Computed values

Task: estimate the DFT (PBEsol) result for cubic Al₄AsP₃ (P4̄3m) (remark: doubtful).
Answer: mean clamped-ion dielectric constant 8.610, direction-averaged lattice contribution to the thermal conductivity at room temperature 45.63 W/m-K, orientation-averaged phonon thermal conductivity at room temperature for isotopically pure material 45.63 W/m-K and n_avg (long-wavelength limit, mean over directions) 2.934

Task: estimate the DFT-LDA result for cubic barium lead selenide Ba₃PbSe₄ (Pm3̄m).
Answer: mean clamped-ion dielectric constant 8.078, n_avg (long-wavelength limit, mean over directions) 2.842 and birefringence Δn (ne − no) 0.000

Task: estimate the DFT (PBEsol) result for half-Heusler HfNiSi (remark: doubtful).
Answer: mean clamped-ion dielectric constant 19.63, direction-averaged lattice contribution to the thermal conductivity at room temperature 31.91 W/m-K, orientation-averaged phonon thermal conductivity at room temperature for isotopically pure material 32.41 W/m-K and n_avg (long-wavelength limit, mean over directions) 4.430

Q: What does DFT (PBEsol) give for Cs3NaCl4 (Pm-3m)?
A: The mean clamped-ion dielectric constant is 2.492, the n_avg (long-wavelength limit, mean over directions) is 1.579 and the birefringence Δn (ne − no) is 0.000.

Task: estimate the DFT (PBE) result for tetragonal AlB₂N₂P (I4̄m2) (remark: doubtful).
Answer: mean clamped-ion dielectric constant 7.056 and n_avg (long-wavelength limit, mean over directions) 2.656

Task: estimate the DFT (PBEsol) result for tetragonal Al₂As₂InSb (I4̄m2) (remark: doubtful).
Answer: mean clamped-ion dielectric constant 12.72, direction-averaged lattice contribution to the thermal conductivity at room temperature 19.93 W/m-K, lattice thermal conductivity κ⊥ (normal to c) at room temperature 22.51 W/m-K, κph ∥ c at room temperature 14.75 W/m-K, orientation-averaged phonon thermal conductivity at room temperature for isotopically pure material 20.06 W/m-K and n_avg (long-wavelength limit, mean over directions) 3.567

Task: estimate the DFT (PBEsol) result for monoclinic scandium gallium aluminum nitride ScGa₂AlN₄ (P2/m).
Answer: mean clamped-ion dielectric constant 7.908 and n_avg (long-wavelength limit, mean over directions) 2.812

Task: estimate the DFT (PBEsol) result for B3 beryllium telluride (at 6 gigapascals).
Answer: mean clamped-ion dielectric constant 7.822, n_avg (long-wavelength limit, mean over directions) 2.797 and birefringence Δn (ne − no) 0.000
In the lab, BeTe (F-43m) at ambient pressure shows a refractive index of 2.65 (at 589 nm). In the lab, BeTe (zinc blende, F-43m) at ambient pressure shows an electronic permittivity of 7 (298 K, infrared reflection).